First-principles data

DFT (r2SCAN) predicts that PtRh2O4 (Pmn21) has a conventional cell volume of 161.8 Å³, a number of formula units Z of 2 and a volume per atom of 11.56 Å³. r2SCAN+SOC gives ZrPdIn (P63/mmc) a volume of the unit cell (Z = 2) of 113.8 Å³. DFT (r2SCAN) predicts that NaMg$_{3}$NbAs$_{4}$ (P$\bar{4}$3m) has a cell volume V (9 atoms) of 251.0 Å³. DFT (PBE) predicts that Cu2InGaSe4 (I-4) has a cell volume V of 385.7 Å³ and a number of formula units Z of 2.